Within rSCAN, the point defect Te_S (site 1 of 3) in orpiment (As2S3) (1/24 substitution) (remark: doubtful: it includes the strain energy of another functional's geometry) is found to have a substitution energy of 0.34 eV.

TlBa4Bi3O12 (C2/m, #12) was studied in r²SCAN, where its mean Bader charge (Tl) equals 1.61 e, its mean Bader charge (Ba) equals 1.60 e, its mean Bader charge (Bi) equals 2.35 e and its mean Bader charge (O) equals -1.26 e.

Within r2SCAN+rVV10 with HSE06 band edges, F-43m GaP(110) on Fm-3m K2SiF6(110) is found to have a valence offset (film less substrate) of 5.43 eV and a conduction offset (film less substrate) of -2.56 eV.

Mg2SiO4(010) deposited on InGaZnO4(11-20) was studied in r2SCAN+rVV10, where its work of separation equals 1.41 J/m², its shortest distance across equals 1.87 Å and its interface dipole equals -0.20 eV.

Within r²SCAN, Sr2Pt (Pnnm, #58) is found to have a resistivity times mean free path along worst axis of 88.7 ×10⁻¹⁶ Ω m².

Within r²SCAN, Ta4Te5Se3 (Cm) (remark: doubtful: it includes the strain energy of another functional's geometry) is found to have an energy of mixing from TaSe2 and TaTe2 in the P-3m1 structure of 8.047 meV/atom.

The point defect H_i in rhombohedral CuScO2 was studied in DD-RSH-CAM, where its transition level above valence band (+1/0) equals 1.94 eV, its transition level below conduction band (+1/0) equals 2.66 eV, its transition level above valence band (0/-1) equals 2.88 eV and its transition level below conduction band (0/-1) equals 1.73 eV.

Within r2SCAN+rVV10, R-3m PdCoO2(01-15) on P63mc CdSe(10-10) (remark: this method failed a lab check: work of separation) is found to have a work of separation of 1.40 J/m².

Within r2SCAN with HSE06 band edges, the point defect S_i in chalcopyrite AgAlS2 (I-42d, #122) is found to have a transition level above valence band (+2/+1) of 0.20 eV, a transition level below conduction band (+2/+1) of 2.95 eV, a transition level above valence band (+1/0) of 0.65 eV, a transition level below conduction band (+1/0) of 2.50 eV, a transition level above valence band (0/-2) of 2.45 eV and a transition level below conduction band (0/-2) of 0.70 eV.

The point defect Ag_i in anatase (TiO2) was studied in r2SCAN with HSE06 band edges (remark: further charges may be stable), where its transition level above valence band (+3/+2) equals 1.68 eV, its transition level below conduction band (+3/+2) equals 1.96 eV, its transition level above valence band (+2/+1) equals 1.95 eV and its transition level below conduction band (+2/+1) equals 1.69 eV.

The (110) surface of TaW2Co2NiB3 (P21/c, #14) (NM calculation) was studied in LDA, where its work function equals 4.83 eV.

Within r²SCAN, Ba3Lu4O9 (R3, #146) (+2.4% (10-10) biaxial strain, out-of-plane dimension fixed) (remark: without LO-TO splitting) is found to have a top optical phonon of 642 cm-1.

Within r2SCAN with HSE06 band edges, the point defect Be_Ge in Be2SnGeP4 (I-4, #82) (in the growth regime where the defect forms most readily) (remark: further charges may be stable) is found to have a formation energy with Fermi level in mid gap of 0.71 eV.

Within HSE06, IrNb3S6 (P6322, #182) is found to have a calculated band gap with spin-orbit coupling of 0.00 eV.

Within r2SCAN+U, RbRa2Ni2F9 (R3m) (at 300 K) is found to have a frequency below which heat is carried in 100 nm grains (50%) of 42 cm-1 and a frequency below which heat is carried in 100 nm grains (90%) of 195 cm-1.

Zr3AlN (Cmcm, #63) (+3% [001] uniaxial strain) was studied in r2SCAN+D3(BJ), where its density of states within about 0.2 eV of the Fermi level equals 0.513 states/eV per atom, its energy relative to the unstrained cell equals 10.19 meV/atom and its uniaxial stress, positive in tension equals 6.272 GPa.

Electrons as charge carriers in PbSb2Te4 (R-3m, #166) was studied in HSE06 + SOC, where its highest power factor over relaxation time (with a coefficient of at least 100 microvolt per K, 300 K) equals 1.9 ×10¹⁰ W/(m K² s).

Within r²SCAN, Ca2AgZn3 (Cm) is found to have a net moment of 0.00 μB/atom.

CsPbCl3 (Cmcm, #63) was studied in LDA (remark: doubtful: it relaxed to a cell whose proportions differ from the given one's by over 8%), where its energy of formation equals -1.69 eV/atom.

Within r²SCAN, RbGaGeBr6 (P312, #149) is found to have a mean electron mass of 0.94 m_e.

Within r2SCAN with HSE06 band edges, interstitial H in Tb3CuSnS7 (P63) is found to have a unpaired electrons (charge +1) of 0.00, a unpaired electrons (charge 0) of 1 and a unpaired electrons (charge -1) of 0.00.

Within r²SCAN, PdAuZn2 (P4/mmm, #123) (remark: metallic, and in good metals electrons carry most of the heat) is found to have a bulk over shear modulus of 5.38, a longitudinal sound speed of 3.89 km/s, a transverse sound speed of 1.50 km/s, a mean sound speed of 1.70 km/s, a Debye temperature of 207 K and a minimum lattice thermal conductivity of 0.64 W/(m K).

As measured, unstrained SiC (cubic, F-43m) has a smallest direct gap of 6.0 eV (300 K). 21H-SiC (P3m1) (-3% biaxial strain in the (0001) plane) was studied in LDA, where its calculated smallest direct gap equals 2.640 eV.

BaLaAg10 (Pmmm, #47) was studied in r²SCAN, where its resistivity times mean free path along worst axis equals 27.6 ×10⁻¹⁶ Ω m².

Sc2Pt4GaAl (P4/mmm) was studied in r²SCAN, where its states at the Fermi level equals 0.41 per eV per atom.

NbV6Mo12 (P-1) was studied in r²SCAN, where its volume equals 14.9 Å³/atom.

Within HSE06, the (102) surface of stannite Cu2MgSnS4 (Cu2MgSnS4-terminated, with Cu2MgSnS4 beneath, from the bulk band edges) is found to have a surface electron affinity of 4.59 eV.

YFe2Si2B (P4/mmm, #123) was studied in r²SCAN, where its unscreened plasma energy of free electrons equals 3.56 eV, its least unscreened plasma energy over polarisations equals 3.20 eV, its lowest plasmon equals 18.12 eV, its sunlight absorbed by an opaque piece equals 50 %, its daylight through a 10 nm film equals 32 % and its width of hyperbolic range equals 0.00 eV.

MgZn2-type ScFe2 (geometry: r2SCAN) was studied in RPA, where its energy of formation equals -0.19 eV/atom.

A self-trapped hole polaron in calcium ferrite-type MgAl2O4 was studied in r²SCAN, where its trapping energy equals 1.00 eV, its level above valence band equals 2.90 eV and its distortion energy equals 1.90 eV.

Within r2SCAN+rVV10, Ba2OS (R-3m, #166) is found to have a nearest neighbours (Ba–O) of 2.84 Å and a nearest neighbours (Ba–S) of 3.11 Å.

SmOF (R-3m) was studied in r²SCAN, where its hole mass (in the ab plane) equals 1.8 m_e.